Simulation summary

tetragonal ZnAc₂O₂Br₄ [P4̄m2]; r²SCAN; magnetic moment: 0.0 μB/atom
orthorhombic lithium silicofluoride [Immm]; r2SCAN+rVV10; magnetic moment: 0.0 μB/atom
monoclinic niobium(IV) diphosphate [P2₁]; r²SCAN; magnetic moment: 0.1 μB/atom
Ti2Cu4Al [R-3m]; r²SCAN; magnetic moment: 0.0 μB/atom
cubic BaVO₃; r2SCAN+rVV10; magnetic moment: 0.2 μB/atom
LaHfSbO6 [P312]; HSE; magnetic moment: 0.0 μB/atom
trigonal Bi₂Ge₂Po₂Te₃ [P3m1]; r2SCAN+D4; magnetic moment: 0.0 μB/atom
rhombohedral AgCrTe₂ [R3m]; GGA-PBE; magnetic moment: 0.8 μB/atom
monoclinic YAuO₂(SeO₄) [C2/m]; r2SCAN+rVV10; magnetic moment: 0.0 μB/atom
Li5Ca3MnN6 [P31m]; r²SCAN; magnetic moment: 0.0 μB/atom
orthorhombic Cs₂Se₃ [Cmc2₁]; r²SCAN; magnetic moment: 0.0 μB/atom
ThZrF8 [P-4]; r²SCAN; magnetic moment: 0.0 μB/atom
tetragonal WMn₄B₅ [I4₁/a]; r²SCAN; magnetic moment: 0.9 μB/atom
monoclinic Li₂HfBr₆ [C2/m]; r2SCAN+rVV10; magnetic moment: 0.0 μB/atom
monoclinic BaBeP₂O₇ [C2]; r²SCAN; magnetic moment: 0.0 μB/atom
Eu2HfO4 [Cmce]; r²SCAN; magnetic moment: 2.0 μB/atom